Computed values

amorphous germanium-silicon-selenium (36 at.% Ge, 14 at.% Si and 50 at.% Se)
functional: r²SCAN+rVV10
remark: a learned potential made the glass
⟨Z*⟩ of Ge: 1.48 e
⟨Z*⟩ of Se: -1.71 e
⟨Z*⟩ of Si: 2.20 e

amorphous Hf25.6Si9O58.3N7.2
functional: r²SCAN+rVV10
remark: a learned potential made the glass
⟨Z*⟩ of Hf: 4.83 e
⟨Z*⟩ of N: -2.73 e
⟨Z*⟩ of O: -2.30 e
⟨Z*⟩ of Si: 3.44 e

amorphous germanium-antimony-selenium (12 at.% Ge, 34 at.% Sb and 54 at.% Se)
functional: r²SCAN+rVV10
remark: a learned potential made the glass
⟨Z*⟩ of Ge: 2.20 e
⟨Z*⟩ of Sb: 2.42 e
⟨Z*⟩ of Se: -2.00 e

amorphous Ta50Ti30Nb20 oxide
functional: r²SCAN+rVV10
remark: a learned potential made the glass
⟨Z*⟩ of Nb: 6.52 e
⟨Z*⟩ of O: -2.55 e
⟨Z*⟩ of Ta: 6.35 e
⟨Z*⟩ of Ti: 5.08 e

amorphous Ta-Al-Hf-O (cation ratio Ta:Al:Hf = 48:27:25)
functional: r²SCAN+rVV10
remark: a learned potential made the glass
⟨Z*⟩ of Al: 3.15 e
⟨Z*⟩ of Hf: 5.02 e
⟨Z*⟩ of O: -2.30 e
⟨Z*⟩ of Ta: 5.71 e

amorphous (Al0.78La0.22)2O3
functional: r²SCAN+rVV10
remark: a learned potential made the glass
⟨Z*⟩ of Al: 2.71 e
⟨Z*⟩ of La: 3.94 e
⟨Z*⟩ of O: -1.99 e

amorphous Hf57Al31Si6Ti6 oxide
functional: r²SCAN+rVV10
remark: a learned potential made the glass
⟨Z*⟩ of Al: 3.02 e
⟨Z*⟩ of Hf: 4.87 e
⟨Z*⟩ of O: -2.28 e
⟨Z*⟩ of Si: 3.52 e
⟨Z*⟩ of Ti: 4.58 e

amorphous Si-B-Al-Sr-O (cation ratio Si:B:Al:Sr = 48:30:14:8)
functional: r²SCAN+rVV10
remark: a learned potential made the glass
⟨Z*⟩ of Al: 2.68 e
⟨Z*⟩ of B: 2.20 e
⟨Z*⟩ of O: -1.61 e
⟨Z*⟩ of Si: 3.18 e
⟨Z*⟩ of Sr: 2.39 e